According to r2SCAN meta-GGA, MgRhPtSn [I-4m2] has a states at Fermi level with spin-orbit coupling of 0.27 per eV per atom.

According to r2SCAN meta-GGA, α-pentatantalum trisilicide [#140] has a highest phonon frequency of 491 cm-1, a mean phonon frequency of 231 cm-1, a Debye temperature of the mean phonon frequency of 443 K, a widest phonon gap of 103 cm-1, a zero point energy of 43.0 meV/atom and an isochoric specific heat at 298 K of 0.178 J/(g K).

At the r2SCAN+rVV10 level, trigonal CaSn$_{2}$Se$_{3}$ [#164] shows a shear modulus of 31.7 GPa, a Young's modulus of 79.7 GPa, a Poisson ratio of 0.26, a density of 5.29 g/cm³, a hydrostatic bulk modulus of 54.8 GPa and a universal anisotropy index of 1.6.

According to r2SCAN meta-GGA, orthorhombic Ti$_{4}$GaN$_{2}$ [#63] has a plasma energy (a) of 4.3 eV, a plasma energy (b) of 2.0 eV and a plasma energy (c) of 2.4 eV.